orthorhombic Cu2LaCa [#38] | r2SCAN | E_above_hull 33 meV/atom | cohesive energy (E_coh) 3.56 eV atom⁻¹ | density of states at the Fermi energy 0.78 per eV per atom | bare linear specific-heat coefficient γb 7.32 mJ/(mol K²) | density 5.22 g cm⁻³
tetragonal Ga3Ti5 [#140] | r2SCAN | E_above_hull 0.0 meV/atom | cohesive energy (E_coh) 4.50 eV atom⁻¹ | density of states at the Fermi energy 0.47 per eV per atom | bare linear specific-heat coefficient γb 8.80 mJ/(mol K²) | density 5.75 g cm⁻³